{"compound": "orthorhombic ZnBa2Se3", "space_group": "Pnma, No. 62", "method": "hybrid DFT (HSE06)", "high-frequency dielectric constant ε∞": 5.45, "refractive index n": 2.34, "n_max − n_min": 0.056, "below-bandgap Fresnel reflectance": 0.160, "electronic polarizability volume [Å³ per formula unit]": 25.2}
{"compound": "Ag2CuVTe4", "space_group": "P-42m", "method": "r2SCAN and r2SCAN+rVV10", "high-frequency dielectric constant ε∞": 9.07, "lattice contribution to the static dielectric constant": 0.97, "refractive index n": 3.01, "n_max − n_min": 0.191, "below-bandgap Fresnel reflectance": 0.251, "electronic polarizability volume [Å³ per formula unit]": 40.5}
{"compound": "NiP4O11", "space_group": "P21/c", "method": "r2SCAN+U and HSE06", "high-frequency dielectric constant ε∞": 2.44, "lattice contribution to the static dielectric constant": 2.24, "refractive index n": 1.56, "n_max − n_min": 0.033, "below-bandgap Fresnel reflectance": 0.048, "electronic polarizability volume [Å³ per formula unit]": 16.1}
{"compound": "Ag3InTiSe4", "space_group": "P-43m", "method": "r2SCAN and r2SCAN+rVV10", "high-frequency dielectric constant ε∞": 7.50, "lattice contribution to the static dielectric constant": 3.52, "refractive index n": 2.74, "n_max − n_min": 0.000, "below-bandgap Fresnel reflectance": 0.216, "electronic polarizability volume [Å³ per formula unit]": 40.6}
{"compound": "monoclinic Cu2AsPO7", "space_group": "Cm, No. 8", "method": "hybrid DFT (HSE06)", "high-frequency dielectric constant ε∞": 3.28, "refractive index n": 1.81, "n_max − n_min": 0.146, "below-bandgap Fresnel reflectance": 0.083, "electronic polarizability volume [Å³ per formula unit]": 13.2}
{"compound": "monoclinic SrHfP2O8", "space_group": "C2/m, No. 12", "method": "DFT (r2SCAN)", "remark": "has imaginary modes", "high-frequency dielectric constant ε∞": 2.83, "refractive index n": 1.68, "n_max − n_min": 0.023, "below-bandgap Fresnel reflectance": 0.065, "electronic polarizability volume [Å³ per formula unit]": 15.1, "highest longitudinal-optic (LO) polar mode frequency [cm^-1]": 1211}
{"compound": "rhombohedral Ca3B2O6", "space_group": "R-3c, No. 167", "method": "hybrid DFT (HSE06)", "high-frequency dielectric constant ε∞": 2.90, "refractive index n": 1.70, "n_max − n_min": 0.108, "below-bandgap Fresnel reflectance": 0.068, "electronic polarizability volume [Å³ per formula unit]": 11.7}
{"compound": "orthorhombic NaPSe4", "space_group": "Ama2, No. 40", "method": "r2SCAN+rVV10 shifted to the HSE06 gap", "high-frequency dielectric constant ε∞": 22.6, "birefringence in the long-wavelength limit": 4.988, "birefringence value (Δn) at λ = 589 nm": 2.291, "direct absorption onset at α = 1 μm⁻¹ [eV]": 0.86, "calculated onset energy in excess of the band gap Eg [eV]": 0.06}